compound; space group; functional; result
paradamite (Zn₂(AsO₄)(OH)); -; GGA-PBE; "unit cell volume 219.6 Å³; number of atoms in the cell 18"
LaSn₂Pb; No. 123; GGA-PBE; "unit cell volume (Z = 1) 115.9 Å³; volume per atom 28.97 Å³"
Lu₃V₂MnGe₆; No. 65; GGA-PBE; unit cell volume (48 atoms) 843.4 Å³
La₈As₄Se₃S; No. 166; r2SCAN+rVV10; unit cell volume (hexagonal axes, 48 atoms) 1365 Å³
GaAlSSe₂; No. 9; PET-OMAD-S (machine-learned potential); "unit cell volume 469.6 Å³; number of formula units Z 4"
Co₂TeSe₃; No. 4; r²SCAN; "unit cell volume 218.5 Å³; number of atoms in the cell 12"
TlSr₂BiO₅; No. 71; HSE; "unit cell volume 308.8 Å³; number of atoms in the cell 18; volume per atom 17.15 Å³"
C₂₄H₄₀FeN₂O₄; No. 2; r2SCAN+rVV10; unit cell volume (71 atoms) 592.9 Å³
Sr₂PtAs₂; No. 71; r²SCAN; "unit cell volume (Z = 2) 249.3 Å³; volume per atom 24.93 Å³"
TaSbO5; Pmma; vdW-DF-cx; "unit cell volume 198.8 Å³; number of formula units Z 2"
WAl₃N₄; No. 187; MACE-MPA-0 (machine-learned potential); "unit cell volume 72.95 Å³; number of atoms in the cell 8"
La₃Al₅O₁₂ garnet; -; r²SCAN; "unit cell volume 1904 Å³; number of formula units Z 8; volume per atom 11.90 Å³"
TmCr₆GaGe₅; No. 6; r²SCAN; "unit cell volume 203.6 Å³; number of formula units Z 1"
Ti₃Sn; No. 221; LDA; "unit cell volume 67.46 Å³; number of atoms in the cell 4"
Cs₈NiAu₈I₁₅Br₈; No. 1; r2SCAN+rVV10; unit cell volume (Z = 1) 1526 Å³
Al₃Si₄Sb₃; No. 143; r2SCAN+rVV10; "unit cell volume (80 atoms) 2042 Å³; volume per atom 25.52 Å³"
Ca₃Ag₃SiP₂; No. 189; r²SCAN; "unit cell volume 180.2 Å³; number of formula units Z 1"
BaZr(BO₃)₂ (barium zirconium borate); No. 148; r²SCAN; unit cell volume (hexagonal axes, Z = 3) 394.5 Å³
L12 TaCo3; Pm-3m; GGA-PBE; unit cell volume (4 atoms) 48.05 Å³
Sr₃GeAs₄; No. 62; r2SCAN+rVV10; "unit cell volume 869.4 Å³; number of atoms in the cell 32"
(H₃O)₈NiSn₃Cl₂₄·32H₂O; No. 2; r2SCAN+rVV10; "unit cell volume (Z = 1) 1702 Å³; volume per atom 10.91 Å³"
TiTa2Mo6; P-31m; MS1; "unit cell volume 143.8 Å³; number of formula units Z 1; volume per atom 15.98 Å³"
Ni₂AgIn; No. 123; GGA-PBEsol; "unit cell volume 56.25 Å³; number of atoms in the cell 4"
CaTeO₄ (calcium tellurate); No. 13; GGA-PBEsol; unit cell volume (Z = 2) 157.5 Å³
Y₂Zn₂In; No. 127; HSEsol; "unit cell volume 222.8 Å³; number of atoms in the cell 10"
WMoN; Imma; r²SCAN; unit cell volume (Z = 4) 145.5 Å³
BaGeO₃ (barium metagermanate); No. 186; MACE-MPA-0 (machine-learned potential); "unit cell volume 149.5 Å³; number of formula units Z 2"
EuCu2Ge2; Fmmm; GGA-PBEsol; unit cell volume (20 atoms) 341.6 Å³
Fe₄Ir₄Mn₄Al₃Ga; No. 215; r²SCAN; "unit cell volume 215.7 Å³; number of formula units Z 1"
PbMgSe₂; No. 26; GGA-PBEsol; "unit cell volume 241.4 Å³; number of atoms in the cell 8"
Ge2SO3; Cm; rVV10; "unit cell volume 336.4 Å³; number of formula units Z 4"
KNb₃O₈ (potassium triniobate); No. 63; revPBE; "unit cell volume 777.1 Å³; number of formula units Z 4; volume per atom 16.19 Å³"